Within r2SCAN, Sn₂Cu₂ZrMg (space group P4̄m2, No. 115) is found to have a magnetic moment per formula unit of 0.00 μB.

Within r2SCAN, Zr3ZnN (space group Cmcm) is found to have a magnetic moment per formula unit of 0.00 μB.

Within r2SCAN+rVV10, InRhLi₂ (space group F4̄3m, No. 216) is found to have a magnetic moment per formula unit of 0.00 μB.

TiHf₂O₆ (space group Pca2₁, No. 29) was studied in HSE06, where its magnetic moment per formula unit equals 0.00 μB.

PdNi (space group R-3m) was studied in LDA (VWN), where its magnetic moment per formula unit equals 1.03 μB.

Within r2SCAN+rVV10, rock salt CaS (space group Fm3̄m, No. 225) is found to have a magnetic moment per formula unit of 0.00 μB.

InPdEr (space group P6̄2m, No. 189) was studied in r2SCAN (remark: 4f moments left out), where its magnetic moment per formula unit equals 0.00 μB.

Within PBEsol, PbCdCe₃Ca₃ (space group R3̄m, No. 166) (remark: another spin order may be lower) is found to have a magnetic moment per formula unit of 2.69 μB.